DFT results

Task: estimate the r2SCAN result for Mg3In2AlP3Se2S (Pmn21).
Answer: magnetic moment 0.00 μB/formula unit

Q: What does LDA give for trigonal LaGeI (P-3m1)?
A: The magnetic moment is 0.00 μB/formula unit.

Q: What does r2SCAN+D3 give for corundum-type divanadium trioxide (remark: in its own antiferromagnetic order)?
A: The magnetic moment is 0.00 μB/formula unit.

Q: What does r2SCAN give for hexagonal W3Mo4C5 (P-6m2)?
A: The magnetic moment is 0.00 μB/formula unit.

Q: What does r2SCAN give for orthorhombic Gd2ZrO5 (Pnma) (remark: the magnetic order is undecided)?
A: The magnetic moment is 0.00 μB/formula unit.

Task: estimate the r2SCAN+U result for triclinic Ba8Cr7AsF40 (P1) (remark: the magnetic order is undecided).
Answer: magnetic moment 3.00 μB/formula unit

Q: What does r2SCAN+rVV10 give for Pd2Au3In3 (P-62m)?
A: The magnetic moment is 0.00 μB/formula unit.

Q: What does PBE give for TmIrPt2B (P4mm) (remark: 4f moments left out)?
A: The magnetic moment is 0.00 μB/formula unit.